Calculated properties

formula  space group  functional  result
Cr2Pd6Cu  Fmmm  r²SCAN  Cr 3d PDOS per atom integrated over occupied states 4.8; normalized first moment of the occupied Cr 3d projected density of states about EF -1.95 eV; Pd 4d PDOS per atom integrated over occupied states 9.3; normalized first moment of the occupied Pd 4d projected density of states about EF -2.87 eV; Cu 3d PDOS per atom integrated over occupied states 9.7; normalized first moment of the occupied Cu 3d projected density of states about EF -2.43 eV
holmium pentaphosphide (HoP5)  P21/m, No. 11  r²SCAN  Ho 5d PDOS per atom integrated over occupied states 1.9; holmium 5d band centre (filled states only, valence band top at zero) -2.88 eV; P 3p PDOS per atom integrated over occupied states 3.5; phosphorus 3p band centre (filled states only, valence band top at zero) -3.84 eV
LaCr(PO4)2  P-3, No. 147  r2SCAN+U  La 5d PDOS per atom integrated over occupied states 1.0; lanthanum 5d band centre (filled states only, valence band top at zero) -3.47 eV; La 4f PDOS per atom integrated over occupied states 0.2; lanthanum 4f band centre (filled states only, valence band top at zero) -2.29 eV; Cr 3d PDOS per atom integrated over occupied states 4.0; chromium 3d band centre (filled states only, valence band top at zero) -2.15 eV
SrCa2PdPt6B2  R-3m, No. 166  r²SCAN  Pd 4d PDOS per atom integrated over occupied states 9.5; normalized first moment of the occupied Pd 4d projected density of states about EF -2.61 eV; Pt 5d PDOS per atom integrated over occupied states 9.0; normalized first moment of the occupied Pt 5d projected density of states about EF -3.71 eV; B 2p PDOS per atom integrated over occupied states 2.6; normalized first moment of the occupied B 2p projected density of states about EF -5.26 eV
Na2AgAsO4  Pmn21, No. 31  r²SCAN  O 2p PDOS per atom integrated over occupied states 5.1; oxygen 2p band centre (filled states only, valence band top at zero) -2.73 eV
CaIr2Zn3  Cmcm, No. 63  r²SCAN  Ir 5d PDOS per atom integrated over occupied states 8.6; normalized first moment of the occupied Ir 5d projected density of states about EF -2.35 eV; Zn 3d PDOS per atom integrated over occupied states 10; normalized first moment of the occupied Zn 3d projected density of states about EF -7.15 eV
FeAsSe  Pmn21, No. 31  r²SCAN  Se 4p PDOS per atom integrated over occupied states 4.3; normalized first moment of the occupied Se 4p projected density of states about EF -4.55 eV
YCuAu4Ga2  R-3m, No. 166  r²SCAN  Y 4d PDOS per atom integrated over occupied states 2.0; normalized first moment of the occupied Y 4d projected density of states about EF -2.70 eV; Cu 3d PDOS per atom integrated over occupied states 9.8; normalized first moment of the occupied Cu 3d projected density of states about EF -2.58 eV; Au 5d PDOS per atom integrated over occupied states 9.6; normalized first moment of the occupied Au 5d projected density of states about EF -5.08 eV
Y4PdPSe2  P2/m, No. 10  r²SCAN  Y 4d PDOS per atom integrated over occupied states 2.0; normalized first moment of the occupied Y 4d projected density of states about EF -3.00 eV; Pd 4d PDOS per atom integrated over occupied states 9.3; normalized first moment of the occupied Pd 4d projected density of states about EF -3.58 eV; P 3p PDOS per atom integrated over occupied states 4.0; normalized first moment of the occupied P 3p projected density of states about EF -3.14 eV
Sr2Ir4Sn3Bi  P-4m2, No. 115  r²SCAN  Bi 6s PDOS per atom integrated over occupied states 1.7; normalized first moment of the occupied Bi 6s projected density of states about EF -11.74 eV; Bi 6p PDOS per atom integrated over occupied states 3.3; normalized first moment of the occupied Bi 6p projected density of states about EF -3.98 eV
Ag5In2Ga2  C2/m, No. 12  r²SCAN  Ga 4s PDOS per atom integrated over occupied states 1.4; normalized first moment of the occupied Ga 4s projected density of states about EF -5.98 eV; Ga 4p PDOS per atom integrated over occupied states 2.3; normalized first moment of the occupied Ga 4p projected density of states about EF -3.65 eV
Rh4Sn3P  Pm, No. 6  r²SCAN  Rh 4d PDOS per atom integrated over occupied states 8.4; normalized first moment of the occupied Rh 4d projected density of states about EF -2.62 eV; Sn 5s PDOS per atom integrated over occupied states 1.4; normalized first moment of the occupied Sn 5s projected density of states about EF -7.74 eV; Sn 5p PDOS per atom integrated over occupied states 2.5; normalized first moment of the occupied Sn 5p projected density of states about EF -3.41 eV
YCoGa4  Pmma  r²SCAN  Ga 4p PDOS per atom integrated over occupied states 2.1; normalized first moment of the occupied Ga 4p projected density of states about EF -4.14 eV
FeRh5In4  P4/mmm, No. 123  r²SCAN  Fe 3d PDOS per atom integrated over occupied states 6.3; normalized first moment of the occupied Fe 3d projected density of states about EF -4.11 eV; Rh 4d PDOS per atom integrated over occupied states 8.5; normalized first moment of the occupied Rh 4d projected density of states about EF -2.59 eV; In 5s PDOS per atom integrated over occupied states 1.0; normalized first moment of the occupied In 5s projected density of states about EF -6.98 eV
Sr3Ga2Al4  P-6m2, No. 187  r²SCAN  Ga 4s PDOS per atom integrated over occupied states 1.2; normalized first moment of the occupied Ga 4s projected density of states about EF -6.44 eV; Ga 4p PDOS per atom integrated over occupied states 2.7; normalized first moment of the occupied Ga 4p projected density of states about EF -2.04 eV; Al 3p PDOS per atom integrated over occupied states 2.6; normalized first moment of the occupied Al 3p projected density of states about EF -1.97 eV
Cs2LiTlBi2  Ibam, No. 72  r2SCAN+rVV10  Cs 5p PDOS per atom integrated over occupied states 5.9; normalized first moment of the occupied Cs 5p projected density of states about EF -9.74 eV; Tl 6s PDOS per atom integrated over occupied states 1.4; normalized first moment of the occupied Tl 6s projected density of states about EF -6.24 eV; Tl 6p PDOS per atom integrated over occupied states 1.8; Bi 6s PDOS per atom integrated over occupied states 1.7